DFT results

tetragonal InZr3N (P4/mbm) by r²SCAN => V_zz at the In nucleus -7.23 ×10²¹ V/m², EFG asymmetry (In) 0.82, In quadrupolar coupling constant C_Q (absolute value) 135 MHz, highest-frequency In NQR line 21.2 MHz, V_zz at the N nucleus 2.76 ×10²¹ V/m², EFG asymmetry (N) 0.00
orthorhombic GaCo2Ti2 (Immm) by r²SCAN => V_zz at the Ti nucleus 0.85 ×10²¹ V/m², EFG asymmetry (Ti) 0.88, Ti quadrupolar coupling constant C_Q (absolute value) 5.06 MHz, highest-frequency Ti NQR line 0.994 MHz, V_zz at the Co nucleus 5.88 ×10²¹ V/m², EFG asymmetry (Co) 0.02
hexagonal BiPd2Sb (P-6m2) by r²SCAN => V_zz at the Pd nucleus -5.06 ×10²¹ V/m², EFG asymmetry (Pd) 0.00, Pd quadrupolar coupling constant C_Q (absolute value) 80.8 MHz, highest-frequency Pd NQR line 24.2 MHz, V_zz at the Bi nucleus 13.1 ×10²¹ V/m², EFG asymmetry (Bi) 0.00
tetragonal AlPd2MgLa (P4/nmm) by r²SCAN => V_zz at the La nucleus 3.24 ×10²¹ V/m², EFG asymmetry (La) 0.00, La quadrupolar coupling constant C_Q (absolute value) 16.1 MHz, highest-frequency La NQR line 3.45 MHz, V_zz at the Mg nucleus 0.20 ×10²¹ V/m², EFG asymmetry (Mg) 0.00
Na4Bi3InS8 (R-3m) by r²SCAN => V_zz at the Bi nucleus 3.27 ×10²¹ V/m², EFG asymmetry (Bi) 0.37, Bi quadrupolar coupling constant C_Q (absolute value) 33.3 MHz, highest-frequency Bi NQR line 5.49 MHz, V_zz at the In nucleus 0.69 ×10²¹ V/m², EFG asymmetry (In) 0.00
L12 GaFe3 by r²SCAN => V_zz at the Fe nucleus -5.89 ×10²¹ V/m², EFG asymmetry (Fe) 0.00, V_zz at the Ga nucleus 0.00 ×10²¹ V/m²
Au2Al (Pnma) by r²SCAN => V_zz at the Al nucleus -1.28 ×10²¹ V/m², EFG asymmetry (Al) 0.28, Al quadrupolar coupling constant C_Q (absolute value) 4.55 MHz, highest-frequency Al NQR line 1.34 MHz
K2(PF6)F2 (C2/m) by r²SCAN => V_zz at the K nucleus -2.22 ×10²¹ V/m², EFG asymmetry (K) 0.70, K quadrupolar coupling constant C_Q (absolute value) 3.23 MHz, highest-frequency K NQR line 1.74 MHz, V_zz at the P nucleus -1.05 ×10²¹ V/m², EFG asymmetry (P) 0.07
rhombohedral KRbHF (R3m) by r²SCAN => V_zz at the F nucleus -0.22 ×10²¹ V/m², EFG asymmetry (F) 0.00
monoclinic NbB3 (C2/c) by r²SCAN => V_zz at the Nb nucleus 0.55 ×10²¹ V/m², EFG asymmetry (Nb) 0.79, Nb quadrupolar coupling constant C_Q (absolute value) 4.25 MHz, highest-frequency Nb NQR line 0.672 MHz
monoclinic ZnPtSr2 (P2_1/m) by r²SCAN => V_zz at the Zn nucleus 6.76 ×10²¹ V/m², EFG asymmetry (Zn) 0.72, Zn quadrupolar coupling constant C_Q (absolute value) 19.9 MHz, highest-frequency Zn NQR line 5.53 MHz
orthorhombic Rb5Te2Br2 (Cmce) by r2SCAN+rVV10 => V_zz at the Te nucleus 40.0 ×10²¹ V/m², EFG asymmetry (Te) 0.13, V_zz at the Br nucleus -1.34 ×10²¹ V/m², EFG asymmetry (Br) 0.69, Br quadrupolar coupling constant C_Q (absolute value) 10.0 MHz, highest-frequency Br NQR line 5.39 MHz
CsRbHg2F8 (I-4) by r²SCAN => V_zz at the Cs nucleus -4.73 ×10²¹ V/m², EFG asymmetry (Cs) 0.00, Cs quadrupolar coupling constant C_Q (absolute value) 0.392 MHz, highest-frequency Cs NQR line 0.084 MHz, V_zz at the Rb nucleus -2.40 ×10²¹ V/m², EFG asymmetry (Rb) 0.00
In2BiTe (Cmcm) by r2SCAN+rVV10 => V_zz at the Bi nucleus -6.38 ×10²¹ V/m², EFG asymmetry (Bi) 0.47, Bi quadrupolar coupling constant C_Q (absolute value) 65.1 MHz, highest-frequency Bi NQR line 10.7 MHz, V_zz at the Te nucleus 15.3 ×10²¹ V/m², EFG asymmetry (Te) 0.24
tetragonal In2TaTi5 (I4/mmm) by r²SCAN => V_zz at the Ta nucleus 28.5 ×10²¹ V/m², EFG asymmetry (Ta) 0.00, Ta quadrupolar coupling constant C_Q (absolute value) 2182 MHz, highest-frequency Ta NQR line 468 MHz, V_zz at the In nucleus -8.20 ×10²¹ V/m², EFG asymmetry (In) 0.00
hexagonal AlAuCuMg3Y3 (P-6) by r²SCAN => V_zz at the Cu nucleus 1.23 ×10²¹ V/m², EFG asymmetry (Cu) 0.00, Cu quadrupolar coupling constant C_Q (absolute value) 6.55 MHz, highest-frequency Cu NQR line 3.28 MHz, V_zz at the Al nucleus 1.24 ×10²¹ V/m², EFG asymmetry (Al) 0.00
triclinic NiTa2Ge (P-1) by r²SCAN => V_zz at the Ni nucleus 3.00 ×10²¹ V/m², EFG asymmetry (Ni) 0.57, Ni quadrupolar coupling constant C_Q (absolute value) 11.8 MHz, highest-frequency Ni NQR line 6.19 MHz, V_zz at the Ge nucleus 9.50 ×10²¹ V/m², EFG asymmetry (Ge) 0.31
CaMg14MnO16 (Pmmm) by r2SCAN+U => V_zz at the Ca nucleus -3.40 ×10²¹ V/m², EFG asymmetry (Ca) 0.61, Ca quadrupolar coupling constant C_Q (absolute value) 3.35 MHz, highest-frequency Ca NQR line 0.690 MHz, V_zz at the Mn nucleus -4.52 ×10²¹ V/m², EFG asymmetry (Mn) 0.80
CsTlGeSeS2 (C2/m) by r2SCAN+rVV10 => V_zz at the Ge nucleus 6.97 ×10²¹ V/m², EFG asymmetry (Ge) 0.86, Ge quadrupolar coupling constant C_Q (absolute value) 33.0 MHz, highest-frequency Ge NQR line 5.16 MHz, V_zz at the Se nucleus 33.9 ×10²¹ V/m², EFG asymmetry (Se) 0.10
orthorhombic IrZr (Cmcm) by r²SCAN => V_zz at the Zr nucleus 4.44 ×10²¹ V/m², EFG asymmetry (Zr) 0.74, Zr quadrupolar coupling constant C_Q (absolute value) 18.9 MHz, highest-frequency Zr NQR line 5.21 MHz
orthorhombic SnAu (Pnma) by r²SCAN => V_zz at the Sn nucleus -7.07 ×10²¹ V/m², EFG asymmetry (Sn) 0.78
rhombohedral SnPdRh2Sc4 (R-3m) by r²SCAN => V_zz at the Sn nucleus 0.23 ×10²¹ V/m², EFG asymmetry (Sn) 0.00
rhombohedral Au3Pd3Y2 (R32) by r²SCAN => V_zz at the Y nucleus -0.88 ×10²¹ V/m², EFG asymmetry (Y) 0.00, V_zz at the Pd nucleus -8.19 ×10²¹ V/m², EFG asymmetry (Pd) 0.41, Pd quadrupolar coupling constant C_Q (absolute value) 131 MHz, highest-frequency Pd NQR line 38.0 MHz
orthorhombic KMoO6As (Pnma) by r²SCAN => V_zz at the K nucleus 2.83 ×10²¹ V/m², EFG asymmetry (K) 0.38, K quadrupolar coupling constant C_Q (absolute value) 4.13 MHz, highest-frequency K NQR line 2.11 MHz, V_zz at the Mo nucleus -8.20 ×10²¹ V/m², EFG asymmetry (Mo) 0.70
Li5NbO5 (C2/c) by r²SCAN => V_zz at the Nb nucleus 10.0 ×10²¹ V/m², EFG asymmetry (Nb) 0.18, Nb quadrupolar coupling constant C_Q (absolute value) 77.6 MHz, highest-frequency Nb NQR line 12.9 MHz
Ba3CaAm2O9 (P-3m1) by r²SCAN => V_zz at the Ca nucleus -0.068 ×10²¹ V/m², EFG asymmetry (Ca) 0.00, Ca quadrupolar coupling constant C_Q (absolute value) 0.067 MHz, highest-frequency Ca NQR line 0.014 MHz
monoclinic PaK5Te5 (C2/m) by r2SCAN+rVV10 => V_zz at the Pa nucleus 31.9 ×10²¹ V/m², EFG asymmetry (Pa) 0.20
orthorhombic Ca5Sr (Cmmm) by r²SCAN => V_zz at the Sr nucleus 0.29 ×10²¹ V/m², EFG asymmetry (Sr) 0.16, Sr quadrupolar coupling constant C_Q (absolute value) 2.14 MHz, highest-frequency Sr NQR line 0.357 MHz
orthorhombic Zn6Ti5Mg (Immm) by r²SCAN => V_zz at the Mg nucleus 0.94 ×10²¹ V/m², EFG asymmetry (Mg) 0.44, Mg quadrupolar coupling constant C_Q (absolute value) 4.54 MHz, highest-frequency Mg NQR line 1.31 MHz
tetragonal Au2Mn (I4/mmm) by r²SCAN => V_zz at the Mn nucleus 0.34 ×10²¹ V/m², EFG asymmetry (Mn) 0.00, Mn quadrupolar coupling constant C_Q (absolute value) 2.75 MHz, highest-frequency Mn NQR line 0.825 MHz
tetragonal Bi2AgSc (P4/nmm) by r2SCAN+rVV10 => V_zz at the Sc nucleus -0.04 ×10²¹ V/m², EFG asymmetry (Sc) 0.00, Sc quadrupolar coupling constant C_Q (absolute value) 0.226 MHz, highest-frequency Sc NQR line 0.048 MHz, V_zz at the Ag nucleus 0.48 ×10²¹ V/m², EFG asymmetry (Ag) 0.00
tetragonal CuAg3Cl4 (I-42m) by r2SCAN+rVV10 => V_zz at the Cu nucleus 7.38 ×10²¹ V/m², EFG asymmetry (Cu) 0.00, Cu quadrupolar coupling constant C_Q (absolute value) 39.2 MHz, highest-frequency Cu NQR line 19.6 MHz, V_zz at the Cl nucleus -7.30 ×10²¹ V/m², EFG asymmetry (Cl) 0.36